DFT results

MnMg₄STe₄ [I-4] by rVV10+SOC (remark: other calculations of this phase find no net moment) → magnetic moment per formula unit 5.00 μB
CrRb₂Ge₃O₉ [R3] by DFT (r2SCAN) (remark: another spin order may be lower) → magnetic moment per formula unit 2.00 μB
barium copper silicide (BaCuSi) [P2₁3] by DFT-PBEsol → magnetic moment per formula unit 0.00 μB
Mg₂Li₂Ge₅O₁₃ [P-1] by DFT (r2SCAN) → magnetic moment per formula unit 0.00 μB
gadolinium yttrium gallium oxide (GdY₁₇Ga₆O₃₆) [Cm] by DFT (r2SCAN) (remark: the magnetic order is undecided) → magnetic moment per formula unit 7.00 μB
rubidium cerium iron oxide (Rb₂Ce₂Fe₄O₉) [Cmmm] by r2SCAN+U → magnetic moment per formula unit 0.00 μB
zinc beryllium selenide (ZnBe₂Se₃) [P3m1] by r2SCAN+rVV10 → magnetic moment per formula unit 0.00 μB
Mn₃IBr₇ [Cm] by r2SCAN+U+rVV10 → magnetic moment per formula unit 13.00 μB
nickel aluminum silicide (Ni₆AlSi) [P4/mmm] by DFT (r2SCAN) → magnetic moment per formula unit 1.23 μB
intermetallic LuCdIn [P-62m] by DFT (r2SCAN) → magnetic moment per formula unit 0.00 μB
Ga₄GeAs₂Se [I-42m] by r2SCAN+rVV10 → magnetic moment per formula unit 0.00 μB
CrBiSb₁₄Te₂₄ [Cm] by r2SCAN+rVV10 → magnetic moment per formula unit 3.00 μB
AlAg₂BO₄ [I-4] by DFT (r2SCAN) → magnetic moment per formula unit 0.00 μB
Mo₂AsTe₄ [R-3m] by r2SCAN+rVV10 → magnetic moment per formula unit 0.00 μB
Sr3Ir4Zn4 [I-43m] by DFT-PBEsol → magnetic moment per formula unit 0.00 μB
intermetallic Sc₂TaFe [Imm2] by DFT (r2SCAN) → magnetic moment per formula unit 0.00 μB
intermetallic Y₄Ru₃Pt₉ [Pm-3m] by DFT (r2SCAN) (remark: the magnetic order is undecided) → magnetic moment per formula unit 0.00 μB
LuTaOs2 [Pm-3m] by DFT (r2SCAN) → magnetic moment per formula unit 0.00 μB
intermetallic Co₃Ir [Pmm2] by RPBE → magnetic moment per formula unit 5.12 μB
mercury zinc vanadium oxide (Hg₂Zn₂V₂O₉) [P-3c1] by PBE+U → magnetic moment per formula unit 0.00 μB
Mn2InSbO6 [R3] by DFT (r2SCAN) (remark: not the ground state) → magnetic moment per formula unit 10.0 μB
Bi2AmO4I [P4/mmm] by DFT (r2SCAN) → magnetic moment per formula unit 0.00 μB
intermetallic MgWAg₂ [Fm-3m] by DFT (r2SCAN) → magnetic moment per formula unit 0.00 μB
cesium barium strontium fluoride (Cs₂BaSrF₆) [Fm-3m] by DFT-PBE → magnetic moment per formula unit 0.00 μB
cadmium manganese oxide (Cd₂MnO₄) [Fmmm] by DFT-PBEsol → magnetic moment per formula unit 0.00 μB
copper palladium fluoride (Cu₂PdF₆) [C2/c] by r2SCAN+U → magnetic moment per formula unit 0.00 μB
Sn₁₅Cd₈MoMg₈As₃₁Se [P1] by r2SCAN+rVV10 (remark: the magnetic order is undecided) → magnetic moment per formula unit 1.03 μB
Ni₂SrGeAs [I4mm] by DFT-PBEsol → magnetic moment per formula unit 0.00 μB
CaSbO₃ [R3] by DFT (r2SCAN) → magnetic moment per formula unit 0.00 μB
RbMnCl3 [Pm-3m] by hybrid DFT (HSE06) → magnetic moment per formula unit 0.00 μB
cadmium hafnium niobium oxide (Cd₂HfNbO₆) [R-3] by hybrid DFT (HSE06) → magnetic moment per formula unit 0.00 μB
cesium lithium chloride (CsLiCl₂) [C2/c] by r2SCAN+rVV10 → magnetic moment per formula unit 0.00 μB